FeNF₂ (space group C2/m, no. 12) by HSE => theoretical direct gap Eg^dir 4.15 eV
zirconium monosulfide (space group I4₁md, no. 109) by HSE => theoretical direct gap Eg^dir 0.45 eV, theoretical band-gap energy (incl. SOC) 0.29 eV, theoretical direct band gap with SOC 0.38 eV; vs lab value: ZrS (NaCl type, Fm-3m): band gap = 0 eV (a metal, no gap)
ScCrS₃ (space group R3̄, no. 148) by HSE => theoretical direct gap Eg^dir 2.04 eV
BeGeAsP (space group I212121) by GW (G0W0@r²SCAN) => theoretical direct gap Eg^dir 1.94 eV, QP weight at the VBM 0.78, quasiparticle weight at the conduction band minimum 0.79, theoretical band-gap energy (incl. SOC) 1.56 eV, theoretical direct band gap with SOC 1.88 eV
CsCaInO₃ (space group Cmcm, no. 63) by HSE => theoretical direct gap Eg^dir 3.67 eV, theoretical band-gap energy (incl. SOC) 3.62 eV
PbBi₄Te₇ (space group P3̄m1, no. 164) by HSE => theoretical direct gap Eg^dir 0.87 eV, theoretical band-gap energy (incl. SOC) 0.06 eV, theoretical direct band gap with SOC 0.06 eV; vs lab value: band gap = 0.2 eV
orthorhombic zinc monoantimonide (space group Pbca, no. 61), at the r²SCAN equilibrium geometry by G0W0@PBE => theoretical direct gap Eg^dir 0.67 eV
La₄FeSb₂S₁₀ (space group Pbcm, no. 57) by HSE => theoretical direct gap Eg^dir 2.12 eV
Cs₂PaIBr₅ (space group I4mm, no. 107) by HSE => theoretical direct gap Eg^dir 3.34 eV
zinc selenate (space group I4̄, no. 82) by HSE => theoretical direct gap Eg^dir 5.79 eV, theoretical band-gap energy (incl. SOC) 5.31 eV
ScPuI₆ (space group C2/m, no. 12) by HSE => theoretical direct gap Eg^dir 2.45 eV
Li₃LaBi₂ (space group P3̄m1, no. 164) by HSE => theoretical direct gap Eg^dir 1.10 eV, theoretical band-gap energy (incl. SOC) 0.00 eV
RbIn₃Br₄ (space group Cmmm, no. 65) by HSE => theoretical direct gap Eg^dir 2.05 eV, theoretical band-gap energy (incl. SOC) 2.02 eV
KBaTaO₄ (space group I4mm, no. 107) by HSE => theoretical direct gap Eg^dir 3.83 eV, theoretical band-gap energy (incl. SOC) 3.51 eV, theoretical direct band gap with SOC 3.77 eV
Cs4RbI5 (space group Immm) by r²SCAN+rVV10 => theoretical direct gap Eg^dir 4.41 eV, theoretical band-gap energy (incl. SOC) 4.11 eV
C₁₂H₈CdN₄O₂ (space group P2₁/c, no. 14) by HSE => theoretical direct gap Eg^dir 2.98 eV, theoretical band-gap energy (incl. SOC) 2.97 eV
NaAgHfCl₆ (space group P3̄1c, no. 163) by r²SCAN+rVV10 => theoretical direct gap Eg^dir 3.35 eV, theoretical band-gap energy (incl. SOC) 3.21 eV
BaLa₂CdSe₅ (space group I4/mcm, no. 140) by HSE => theoretical direct gap Eg^dir 1.40 eV, theoretical band-gap energy (incl. SOC) 1.40 eV
chalcopyrite silver indium disulfide (space group I4̄2d, no. 122) by r²SCAN => theoretical direct gap Eg^dir 0.82 eV; vs lab value: band gap = 1.9 eV (chalcopyrite, direct, at unspecified low temperature, electroreflectance)
K₂CuAs (space group Cmcm, no. 63) by HSE => theoretical direct gap Eg^dir 1.92 eV, theoretical band-gap energy (incl. SOC) 1.76 eV, density 3.16 g cm⁻³, E_compound − E_competing phases -25 meV atom⁻¹
dipotassium sulfide (space group Fm3̄m, no. 225), cell and ions relaxed in r2SCAN+rVV10 by an optimally tuned hybrid => theoretical direct gap Eg^dir 5.08 eV
CuMnSbO₆ (space group P4₂nm, no. 102) by HSE => theoretical direct gap Eg^dir 2.01 eV, theoretical band-gap energy (incl. SOC) 1.80 eV
NaTl₃Nb₄O₉(PO₄)₂ (space group Ama2, no. 40) by r²SCAN => theoretical direct gap Eg^dir 2.99 eV, theoretical band-gap energy (incl. SOC) 2.99 eV
Li₃CrPu₃S₈ (space group R3̄m, no. 166) by HSE => theoretical direct gap Eg^dir 1.14 eV